Computed values

Within MACE-MPA-0 (machine-learned potential), triclinic Ga₂B₂As₃Sb [P1, No. 1] is found to have a cell volume (8 atoms) of 155.7 Å³.

orthorhombic K₂CuNbSe₄ [Fddd, No. 70] was studied in r²SCAN, where its unit-cell volume (Z = 8) equals 1885 Å³.

Within HSE, orthorhombic MgZnSnIrSbO₈ [P2₁2₁2₁, No. 19] is found to have a volume of the conventional unit cell (Z = 4) of 638.6 Å³.

cubic Yb₂Ti₂O₇ [Fd-3m, No. 227] was studied in GGA-PBE, where its cell volume V (88 atoms) equals 1036 Å³.

Within r²SCAN+D3(BJ), Hf3TiS8 [R-3m] is found to have a unit cell volume (hexagonal axes, 36 atoms) of 793.7 Å³ and a volume per atom of 22.05 Å³.

rhombohedral Rb₃TeO₃F₃ [R3, No. 146] was studied in r²SCAN, where its unit-cell volume (hexagonal axes) equals 571.5 Å³ and its number of atoms in the cell equals 30.

Within GGA-PBEsol, chalcopyrite CuAlS₂ is found to have a unit cell volume of 288.8 Å³, a number of atoms in the cell of 16 and a volume per atom of 18.05 Å³.

trigonal ZnGeNAs [P3m1, No. 156] was studied in GGA-PBEsol, where its volume of the conventional unit cell equals 67.30 Å³, its number of atoms in the cell equals 4 and its volume per atom equals 16.82 Å³.